DFT results

Calculations on an In vacancy (VIn) in InGaZnO4 (P2/m, #10) (ordered arrangement of the alloy atoms) with PBE0 (remark: the host may rearrange around v_In(0)) yield a charge-state transition level (0/2-) referenced to the VBM of 1.76 eV.
With r²SCAN+rVV10, we obtain for Pm-3m CsPbBr3(100) on F-43m GaAs(100), fit 2 a W_sep of 0.605 J m-2, a shortest nearest-neighbour distance across the interface of 2.64 angstrom and an interface dipole potential step ΔV of -0.483 eV.
Calculations on CsFeMoO5 (Pnna) with DFT-r2SCAN yield a maximum atomic magnetic moment μ_max of 3.47 μB, a magnetisation μ_0M of 0.00 T and a min(E_non-FM) − E_FM of -376 meV per magnetic atom.
With DFT-PBEsol, we obtain for WTiRu2C4 (Pmm2, #25) a lowest zone-center optical phonon frequency (negative if imaginary) of 124.9 cm^-1, an EPC constant λ of 0.347 and an electronic MFP λ_e (T = 300 K) of 9.086 nm.
With DFT-r2SCAN, we obtain for CaNiRu (Imma, #74) a d_NN(Ru–Ru) of 2.47 angstrom, a nearest-neighbour Ni–Ru distance of 2.62 angstrom and a nearest-neighbour Ca–Ni distance of 2.95 angstrom.
Calculations on monolayer GaSe on Pb(111) with r²SCAN+rVV10 with HSE06 band edges (remark: this method failed a lab check: a barrier's change between two contacts, against spectra) yield an n-type barrier height of 0.59 eV and a p-type barrier height of 2.398 eV.
Calculations on CaVRh2 (P4/mmm, #123) with DFT-r2SCAN yield an average volume of calcium atoms by Bader partitioning of 12.9 Å3, an average volume of vanadium atoms by Bader partitioning of 9.5 Å3 and an average volume of rhodium atoms by Bader partitioning of 21.9 Å3.
With HSE06+SOC, we obtain for InSbSe3 (Cmc2_1, #36) a S (undoped, 300 K) of -219 uV/K and a S (undoped, 900 K) of -69 uV/K.
With DFT-HSE06, we obtain for Ba5Mn3O12Cl (P63/m) a largest absolute integrated magnetization in any Mn atomic sphere of 1.56 μB.
Calculations on Pd2SbTe (P-6m2, #187) with r²SCAN+rVV10 yield a mass density of 9.15 g/cc, a ΔE vs. competing phases of 12 meV per atom, an atomisation energy per atom of 3.95 eV atom⁻¹ and a Fermi-level density of states of 0.48 per eV per atom.
Calculations on Sc2IrPtGa4 (Amm2, #38) with DFT-r2SCAN yield a nearest-neighbour Ir–Ga distance of 2.53 angstrom, a nearest-neighbour Pt–Ga distance of 2.55 angstrom, a nearest-neighbour Sc–Ir distance of 2.80 angstrom and a nearest-neighbour Sc–Pt distance of 2.80 angstrom.
With r²SCAN+U, we obtain for MnZrO3 (R-3, #148) a G of 56.1 GPa, a modulus of elasticity of 150 GPa, a ν of 0.34, a mass density of 5.23 g/cc, a bulk modulus −V(∂P/∂V) of 151 GPa and an elastic anisotropy (universal index) of 0.59.